Calculated properties

r²SCAN + spin-orbit coupling run on tetragonal AgInGeS4 (space group I-4) finished: spin splitting of the valence band = 10 meV, conduction-band spin splitting = 0.00 meV
r²SCAN + spin-orbit coupling run on orthorhombic BaZnSe2 (space group Pnma) finished: spin splitting of the valence band = 0.00 meV, valence-band spin-splitting strength α_v = 0.00 eV Å, conduction-band spin splitting = 0.00 meV, conduction-band spin-splitting coefficient α = 0.00 eV Å
r²SCAN + spin-orbit coupling run on orthorhombic Tl2CdBr4 (space group Pbam) finished: spin splitting of the valence band = 0.00 meV, valence-band spin-splitting strength α_v = 0.00 eV Å, conduction-band spin splitting = 0.00 meV, conduction-band spin-splitting coefficient α = 0.00 eV Å
r²SCAN + spin-orbit coupling run on orthorhombic Ag2SnTeS2 (space group Cmc21) finished: spin splitting of the valence band = 0.00 meV, valence-band spin-splitting strength α_v = 0.09 eV Å, conduction-band spin splitting = 14 meV, conduction-band spin-splitting coefficient α = 0.59 eV Å
r²SCAN + spin-orbit coupling run on Rb2GeBr2Cl4 (space group I4/mmm) finished: spin splitting of the valence band = 0.00 meV, valence-band spin-splitting strength α_v = 0.00 eV Å, conduction-band spin splitting = 0.00 meV, conduction-band spin-splitting coefficient α = 0.00 eV Å
r²SCAN + spin-orbit coupling run on monoclinic KBe2H5 (space group C2) finished: spin splitting of the valence band = 0.00 meV, conduction-band spin splitting = 0.00 meV
r²SCAN + spin-orbit coupling run on orthorhombic Ca2CdP2 (space group Cmc21) finished: spin splitting of the valence band = 0.00 meV, conduction-band spin splitting = 0.00 meV
r²SCAN + spin-orbit coupling run on Ca3(BO3)2 (space group P-1) finished: spin splitting of the valence band = 0.00 meV, valence-band spin-splitting strength α_v = 0.00 eV Å, conduction-band spin splitting = 0.00 meV, conduction-band spin-splitting coefficient α = 0.00 eV Å